Simulation summary

| Compound | Symmetry | Theory | Total magnetic moment per atom [Bohr magnetons per atom] |
|---|---|---|---|
| orthorhombic TiTaSi | Fddd | r²SCAN | 0.00 |
| tetragonal TbSF | P4/nmm | MS-B86bl | 2.00 |
| Al2Am2SiO7 | P21 | r²SCAN | 1.17 |
| monoclinic La2BiS5 | P21 | r2SCAN+rVV10 | 0.00 |